First-principles data

At the GGA-PBEsol level, RbCuBr3 (rubidium copper bromide) [Pbcn, no. 60] (remark: not the ground state) shows a volume of the conventional unit cell (Z = 4) of 570.8 Å³.
According to r²SCAN, the Mg-Pd-Zn compound MgPd2Zn [P4/mmm, no. 123] has a volume of the conventional unit cell of 59.12 Å³ and a number of formula units Z of 1.